{"formula": "trigonal InIrLaO6", "sg": "P-31c", "xc": "r2SCAN", "sizes of spin moments (with spin-orbit coupling, Ir) [μB]": 1.07, "sizes of spin moments (with spin-orbit coupling, O) [μB]": 0.15}
{"formula": "trigonal Cd2Hg2Se3Te", "sg": "P3m1", "case": "As_Se defect (next to 1 Cd and 3 Hg), site fraction 1/12", "xc": "PBEsol", "theoretical gap between filled and empty levels [eV]": 0.000}
{"formula": "tetragonal GeLa2Pd3Sn4", "sg": "P-4m2", "xc": "r2SCAN", "resistivity times mean free path along worst axis [×10⁻¹⁶ Ω m²]": 27.6}
{"formula": "monoclinic BrPdS", "sg": "C2/m", "case": "ε_biax = -1.5% in the (001) plane", "xc": "HSE06", "theoretical smallest direct gap [eV]": 1.805}